Y2ZrO5 in No. 63 was studied in r2SCAN, where its cell volume equals 500.8 Å³ and its number of atoms in the cell equals 32.